First-principles data

## monoclinic As₄MgSr₄Zn [Cm]
MACE-MPA-0+D3(BJ) (machine-learned potential) results
volume of the unit cell: 538.2 Å³
number of formula units Z: 2
volume per atom: 26.91 Å³

## tetragonal As₂PbPd₇ [I4/mmm]
PBEsol results
cell volume: 328.4 Å³
number of formula units Z: 2

## Ca2Cu2CoO2S2 [I4/mmm]
PBEsol results
unit-cell volume: 246.2 Å³
number of atoms in the cell: 18

## monoclinic Al₂Ga₃Sb₅ [C2]
PBE results
unit cell volume: 602.4 Å³
number of atoms in the cell: 20
volume per atom: 30.12 Å³

## trigonal CdCl₆InRb [P312]
PBEsol results
volume of the unit cell: 279.4 Å³
number of formula units Z: 1
volume per atom: 31.04 Å³

## Ag4Zn7In4GeTe16 [I-4]
HSEsol results
volume of the unit cell: 1974 Å³
number of atoms in the cell: 64

## zinc-blende GeSi
optB88-vdW results
volume of the conventional unit cell: 177.4 Å³
number of formula units Z: 4

## antifluorite lithia
PBE results
cell volume V (12 atoms): 99.00 Å³
volume per atom: 8.250 Å³

## trigonal F₆FeLiMn [P321]
r2SCAN+U results
unit cell volume (27 atoms): 310.5 Å³

## Ca2SbVO6 [I4/m]
PET-OMat-S (machine-learned potential) results
cell volume: 244.3 Å³
number of atoms in the cell: 20

## hexagonal LiO₂Ta [P6̄m2]
r2SCAN results
unit cell volume: 114.8 Å³
number of atoms in the cell: 12

## CePt4 [I4/mmm]
PBEsol results
cell volume V (10 atoms): 179.6 Å³

## AlB2-type YB2 [P6/mmm]
PBE results
volume of the conventional unit cell: 36.17 Å³
number of atoms in the cell: 3

## SnPb3F4Br4 [Cm]
optB88-vdW results
remark: doubtful: the cells may differ in a second way, such as a distortion that only some of them made, so their differences needn't come from the stated change
unit cell volume (24 atoms): 675.4 Å³

## cubic CuPt₇ [Fm3̄m]
PBE results
cell volume: 487.0 Å³
number of atoms in the cell: 32

## alpha-NaVO3 [C2/c]
PET-OMATPES (a learned potential that was trained on r2SCAN), at its own relaxed structure and not DFT's results
unit-cell volume (Z = 8): 548.8 Å³
volume per atom: 13.72 Å³